Crystal  Space group  Method  Remark  Magnetic moment [μB per formula unit]
CoF4Mn  Cmmm, no. 65  r2SCANh  not the ground state  8.00
Fe3Te4  R-3, no. 148  r2SCAN  -  7.18
GeReTa2  P4/nmm, no. 129  r2SCAN  -  0.00
FeAl  Pm-3m  HSE06  other calculations of this phase find no net moment  2.54
V2W2FeB4  C2/m  r2SCAN  the magnetic order is undecided  0.00
V12CoSi3  Pmmm  r2SCAN  -  0.00
NpO3  I4/mcm, no. 140  r2SCAN  -  0.00
Fe2SnPb3  Fmm2  r2SCAN  another spin order may be lower  5.55
LiCaN  Pnma  r2SCAN  -  0.00
Ce3GaN  Pm-3m  r2SCAN  the magnetic order is undecided  2.66
Ag2Cd2I12Mg3  P2/m, no. 10  HSE06  -  0.00
As2CePd2  P4/nmm, no. 129  PBE  -  0.00